DFT results

* CoNi8Sn2S2 (I-4m2): r2SCAN density of states at the Fermi level with spin-orbit coupling 0.49 per eV per atom
* In2GeTe (I-42d), free carriers (electrons): HSE06 with spin–orbit coupling highest power factor normalised by the relaxation time at 900 K with a Seebeck coefficient of magnitude no less than 100 microvolts per K 3.6 ×10¹⁰ W/(m K² s)
* BaAu2Al2 (I4/mmm): r2SCAN N(EF) 0.60 per eV per atom
* BaPd4BiAs2 (P4/mmm): r2SCAN second-order elastic constant C11 93.1 GPa, second-order elastic constant C12 67.4 GPa, second-order elastic constant C13 62.0 GPa, second-order elastic constant C33 86.8 GPa, second-order elastic constant C44 21.1 GPa, second-order elastic constant C66 11.0 GPa
* cubic gallium antimonide: r2SCAN net magnetic moment μ 0.0 μB per atom
* Nb6RhPd (I4/mmm): r2SCAN second-order elastic constant C11 253 GPa, second-order elastic constant C12 193 GPa, second-order elastic constant C13 141 GPa, second-order elastic constant C33 287 GPa, second-order elastic constant C44 44.8 GPa, second-order elastic constant C66 23.1 GPa
* TiZr2S3Se3 (P3m1): r2SCAN+D3(BJ) (remark: without LO-TO splitting) highest phonon wavenumber at q = 0 (without LO–TO splitting) 342 cm⁻¹
* Cd5Hg3S8 (P3m1), 38% unlike-species pairs, P3m1 ordering: PBEsol median optical transition energy 4.240 eV, total energy minus that of the P3m1 configuration in which 25% of pairs are unlike 0.322 meV per atom
* In0.3125Ga0.6875As/Al0.5Ga0.5As0.5Sb0.5 on In0.375Al0.625As(001): HSE06 with spin–orbit coupling CBO (second layer − the first layer) 0.941 eV, VBO (first layer − the second layer) -0.204 eV, theoretical band gap Eg of the first layer 0.719 eV, theoretical band gap Eg of the second layer 1.46 eV
* In2TeSe4 (I4/m): r2SCAN+rVV10 In RMS displacement per axis at 0 K 0.044 Å, Te RMS displacement per axis at 0 K 0.043 Å, Se RMS displacement per axis at 0 K 0.046 Å
* ScZr2AlN (P4/mmm): r2SCAN minimum scandium–nitrogen bond distance d_min 2.18 Å, minimum zirconium–nitrogen bond distance d_min 2.23 Å, minimum zirconium–aluminum bond distance d_min 3.12 Å
* NaCoIO6 (P312): r2SCAN mean Bader charge on sodium atoms 0.91 e, mean Bader charge on cobalt atoms 1.67 e, mean Bader charge on iodine atoms 3.56 e, mean Bader charge on oxygen atoms -1.02 e